{"compound": "ordered Mg0.5Zn0.5Se0.5S0.5", "space_group": "P3m1, No. 156", "method": "r²SCAN", "quadrupole coupling size (Zn) [MHz]": 2.67, "highest NQR line (Zn) [MHz]": 0.802, "field gradient Vzz (Se) [×10²¹ V/m²]": -6.69, "field gradient's asymmetry (Se)": 0.00, "field gradient Vzz (S) [×10²¹ V/m²]": 3.25, "field gradient's asymmetry (S)": 0.00}
{"compound": "Ni3Ga2Te2", "space_group": "R-3m", "method": "r²SCAN", "plasma frequency [eV]": 2.22, "rms Fermi velocity [×10⁵ m/s]": 2.94, "resistivity times mean free path [×10⁻¹⁶ Ω m²]": 31.3, "lowest plasma frequency [eV]": 2.03, "highest plasma frequency [eV]": 2.57, "resistivity times mean free path along best axis [×10⁻¹⁶ Ω m²]": 24.7}
{"compound": "Br3 Cs1 Cu2", "space_group": "Cmcm, No. 63", "method": "r²SCAN+rVV10", "gap slope with pressure [meV/GPa]": 43.9, "calculated gap slope with log volume [eV]": -0.87, "calculated least direct gap slope with log volume [eV]": -0.87, "hydrostatic bulk modulus [GPa]": 19.8}
{"compound": "Ba1 Co2 Ga9", "space_group": "P6/mmm, No. 191", "system": "H_i× center, calculated in a cell of 24 atoms", "method": "r²SCAN", "density of states within about 0.4 eV of the Fermi level [states/eV per atom]": 0.178}
{"compound": "Ca2Pt2In3", "space_group": "C2/m", "method": "r²SCAN", "bulk modulus [GPa]": 77}
{"compound": "C16H20MnN6O8", "space_group": "P-1, No. 2", "method": "r²SCAN+rVV10", "magnetisation [T]": 0.13}
{"compound": "C6H4Cl2CuN2S", "space_group": "P2_1/m, No. 11", "method": "r²SCAN+rVV10 shifted to the HSE06 gap", "calculated onset above band gap [eV]": 0.23, "onset of direct absorption at 10 per μm [eV]": 3.92, "direct absorption at 589 nm [per μm]": 0.00, "efficiency of an ideal solar cell 0.5 μm thick by direct absorption [%]": 7.3}
{"compound": "CaAgSn2S4", "space_group": "P2/m", "method": "r²SCAN", "states at the Fermi level [per eV per atom]": 0.23}
{"compound": "Rh1 Si2 Sr1 Zn1", "space_group": "I-4m2, No. 119", "method": "r²SCAN", "bulk modulus [GPa]": 97}
{"compound": "Mg3Pt2Zn2", "space_group": "C2/m", "method": "r²SCAN", "interband ε2 (0.5 eV)": 44, "interband ε2 (0.75 eV)": 32, "interband ε2 (1 eV)": 27, "interband ε2 (1.25 eV)": 14, "interband ε2 (1.5 eV)": 9.5, "interband ε2 (2 eV)": 5.0}
{"compound": "S1 Ta1 Te1", "space_group": "P2_1/m, No. 11", "method": "r²SCAN+rVV10", "bulk modulus [GPa]": 41}
{"compound": "Au1 Ca1 Se3 Y1", "space_group": "P2_1/m, No. 11", "method": "r²SCAN", "elastic constant (C46) [GPa]": 2.3}
{"compound": "As2 Ba2 Mn2 Te5 Zn4 (105) surface", "space_group": "I-4m2, No. 119", "method": "r²SCAN+rVV10", "surface energy [J/m2]": 0.66}
{"compound": "Cl6 Cs1 Ga1 Pb1", "space_group": "P312, No. 149", "system": "lattice fixed to that of CsPbInCl6", "method": "HSE06+BSE", "binding energy of the lowest direct exciton [eV]": 1.491, "energy of the lowest bright exciton [eV]": 3.439, "refractive index at 589 nm with excitons": 1.900}
{"compound": "ordered InSb0.75P0.25", "space_group": "Pmm2, No. 25", "method": "HSE", "remark": "without spin-orbit coupling", "calculated band gap [eV]": 0.23}
{"compound": "body-centered cubic Mo(110) on top of cubic Th3P4(110)", "method": "r²SCAN+rVV10", "shortest distance across [Å]": 2.35, "interface dipole [eV]": 0.66}
{"compound": "GaCrSe3", "space_group": "P21/m", "method": "r²SCAN+rVV10", "nearest neighbours (Ga–Se) [Å]": 2.34, "nearest neighbours (Cr–Se) [Å]": 2.53}
{"compound": "RbAg2IrCl8", "space_group": "P-1", "method": "HSE", "calculated band gap [eV]": 0.00}
{"compound": "Cr6 La1 S8", "space_group": "R-3, No. 148", "method": "r²SCAN", "log moment slope with log volume": 0.54, "hydrostatic bulk modulus [GPa]": 64.5}
{"compound": "rhombohedral BiI3", "space_group": "R-3", "system": "F on I's site", "method": "r²SCAN+rVV10 with HSE06 band edges", "transition level above valence band (0/-2) [eV]": 2.44, "transition level below conduction band (0/-2) [eV]": 0.64}
{"compound": "ordered Sc0.25Ga0.75N", "space_group": "Cm, No. 8", "method": "HSE", "calculated band gap [eV]": 3.39}
{"compound": "B20 CoSi", "space_group": "P2_13, No. 198", "system": "+2.4% strain along the [110] axis, no transverse cell relaxation", "method": "GFN1-xTB (tight binding)", "lowest optical phonon at the zone centre (negative if imaginary) [cm⁻¹]": 155.8}
{"compound": "MnHf(AsO4)2", "space_group": "I-4m2", "system": "at 600 K", "method": "r²SCAN+U", "cubic forces at classical thermal displacements percent of harmonic": 21, "four phonon percent of heat carrying phonons scattering": 11, "tunnelling percent of conductivity": 15}
{"compound": "In1 La1 Ni4", "space_group": "Cmmm, No. 65", "method": "r²SCAN", "elastic constant (C11) [GPa]": 187, "elastic constant (C12) [GPa]": 85.6, "elastic constant (C13) [GPa]": 102, "elastic constant (C22) [GPa]": 216, "elastic constant (C23) [GPa]": 76.0, "elastic constant (C33) [GPa]": 223}